According to r2SCAN+rVV10, BiSAt (space group P2_1/m) has an energy above hull of 25 meV/atom, a density of 6.90 g/cm³ and a formation energy with spin-orbit coupling of -0.260 eV/atom.
At the HSE06 level, ordered Sn0.4Ge0.6S0.4Te0.6 (space group Cm) (uniaxial [100] strain of +1%) shows a lowest optical phonon at the zone centre (negative if imaginary) of 36.66 cm⁻¹.
According to r2SCAN+rVV10, K2MnTe2 (space group Ibam) has an electrons per atom (filled shells, Te 5p) of 5.2 and a band centre from the valence band top (filled shells, Te 5p) of -1.39 eV.
According to r²SCAN, the Mössbauer hyperfine parameters of 121Sb in Ti4SnSb (space group I4mm) has an isomer shift against InSb (Sb) of 2.28 mm/s.
According to r²SCAN, the (110) surface of CaAu5 (space group F-43m) (ending in half a plane of Au over CaAu3) has an outer atoms move out from slab middle (Au) of -0.24 Å.
At the r²SCAN level, Sr2MgRh4Ge3 (space group P-4m2) shows a shear modulus of 44.4 GPa, a Young's modulus of 117 GPa, a Poisson ratio of 0.32, a density of 7.27 g/cm³, a hydrostatic bulk modulus of 109 GPa and a universal anisotropy index of 0.27.
According to r2SCAN+rVV10, La4IrTeSe2 (space group P2/m) has a states at Fermi level with spin-orbit coupling of 0.59 per eV per atom.
At the r²SCAN level, TiCo2Ge (space group P4_2/mmc) shows a theoretical band gap of 0.00 eV.
According to r²SCAN, Zn4O3S (space group I-42m) has a theoretical band gap of 1.33 eV.
At the r²SCAN level, LaAuAl (space group P-6m2) shows a field gradient Vzz (Al) of 2.77 ×10²¹ V/m², a field gradient's asymmetry (Al) of 0.00, a quadrupole coupling size (Al) of 9.80 MHz and a highest NQR line (Al) of 2.94 MHz.
According to r²SCAN, Ca3Ag8Sn (space group R3m) has an electrons per atom (filled shells, Ag 4d) of 9.9, a band centre from the Fermi level (filled shells, Ag 4d) of -5.03 eV, an electrons per atom (filled shells, Sn 5s) of 1.8, a band centre from the Fermi level (filled shells, Sn 5s) of -7.02 eV, an electrons per atom (filled shells, Sn 5p) of 3.6 and a band centre from the Fermi level (filled shells, Sn 5p) of -2.25 eV.
At the r²SCAN level, TlCuFe2Se2S2 (space group Ccc2) shows a bulk modulus of 23 GPa.
At the r2SCAN+U level, Mn2ScO6 (space group P-31m) shows an absorption of a small sphere in water (400 to 700 nm) of 3.4 μm²/μm³ and an absorption of a small sphere in water (700 to 1350 nm) of 7.0 μm²/μm³.
At the r²SCAN level, Ho2Ni3Ir (space group R-3m) shows a density of 12.52 g/cm³, an energy above competing phases of -11 meV/atom and a states at Fermi level of 1.00 per eV per atom.
According to PBEsol, a thin film exposing the (001) face of Ca3Ni4In4 (slab thickness of about 8 Å, indexed in the ordered cell, In atoms nearest the surface replaced with Tl) has a density of states within about 0.2 eV of the Fermi level of 0.763 states/eV per atom.
At the r2SCAN shifted to the HSE06 gap level, Ba7Nb(BO3)6 (space group R-3) shows a theoretical onset above band gap of 2.25 eV, an onset of direct absorption at 10 per μm of 6.06 eV, a direct absorption at 589 nm of 0.00 per μm and an efficiency of an ideal solar cell 0.5 μm thick by direct absorption of 0.3 %.
At the r²SCAN level, a-SiO2/largely crystalline HfO2 with an oxide layer holding 3.6×10¹⁴ Sc cations per cm² (remark: a learned potential made the glass; this method failed its lab check) shows a threshold shift of -0.007 V, an added thickness of 1.052 Å and an energy per cation from its crystalline oxide of 0.165 eV.
According to r²SCAN, Sr5CaAg6 (space group Immm) has a formation energy of -0.23 eV per atom.
According to r2SCAN+U, SrCaMnTiO6 (space group P4mm) has an elastic constant (C11) of 357 GPa, an elastic constant (C12) of 111 GPa, an elastic constant (C13) of 102 GPa, an elastic constant (C33) of 312 GPa, an elastic constant (C44) of 112 GPa and an elastic constant (C66) of 121 GPa.
According to HSEsol, BaZnOTe (space group P6_3mc) has a volume of 25.1 Å³ per atom.
At the the study of adsorption in HSE06 (starting from r2SCAN's structures) level, the (001) surface of ScNbO4 (space group C2/m) shows an adsorption energy of OH by HSE06 of 2.27 eV.
At the r²SCAN level, Mn3Al(001) surface (space group I4/mmm) shows a surface energy of 1.91 J/m².
At the r²SCAN level, PbFCl-type barium hydride chloride shows a field gradient Vzz (Ba) of 0.32 ×10²¹ V/m², a field gradient's asymmetry (Ba) of 0.00, a quadrupole coupling size (Ba) of 1.80 MHz, a highest NQR line (Ba) of 0.900 MHz, a field gradient Vzz (H) of 0.00 ×10²¹ V/m² and a field gradient Vzz (Cl) of -0.96 ×10²¹ V/m².
At the r²SCAN level, CaZn2As2 (space group P-3m1) shows a hole mass (harmonic mean over directions) of 0.183 m_e.
According to r2SCAN+rVV10, SrS3 (space group Aea2) has an energy above hull of 22 meV/atom, a cohesive energy of 4.02 eV/atom and a density of 3.11 g/cm³.
According to HSE06, Ca3SbP (space group Pmmn) has a theoretical least direct gap of 1.29 eV, a theoretical band gap with spin-orbit coupling of 1.23 eV and a theoretical least direct gap with spin-orbit coupling of 1.23 eV.
According to r²SCAN, Nd3Si2S8I (space group C2/c) (at 600 K) has a frequency below which heat is carried in 100 nm grains (50%) of 38 cm-1 and a frequency below which heat is carried in 100 nm grains (90%) of 172 cm-1.
At the r²SCAN level, Hf3Ti3In2 (space group Immm) shows an electrons per atom (filled shells, Hf 5d) of 3.1, a band centre from the Fermi level (filled shells, Hf 5d) of -1.63 eV, an electrons per atom (filled shells, Ti 3d) of 2.8, a band centre from the Fermi level (filled shells, Ti 3d) of -1.26 eV, an electrons per atom (filled shells, In 5s) of 1.1 and a band centre from the Fermi level (filled shells, In 5s) of -6.20 eV.
At the r2SCAN+D4 level, C4N5Se3 (space group P-1) (under an applied pressure of 4.5 GPa) shows a volume of 12.5 Å³ per atom.
At the r²SCAN level, Tl2PaTaO8 (space group Cmmm) shows a field gradient Vzz (Tl) of 17.0 ×10²¹ V/m², a field gradient's asymmetry (Tl) of 0.71, a field gradient Vzz (Pa) of 66.5 ×10²¹ V/m², a field gradient's asymmetry (Pa) of 0.53, a field gradient Vzz (Ta) of 14.2 ×10²¹ V/m² and a field gradient's asymmetry (Ta) of 0.33.
According to r²SCAN, MnPd3Au2 (space group Cmmm) has a states at the Fermi level of 0.26 per eV per atom.
At the HSE06 level, Sr2ZnGa3Al4 (space group P-4m2) shows a density of states within about 0.4 eV of the Fermi level of 0.196 states/eV per atom.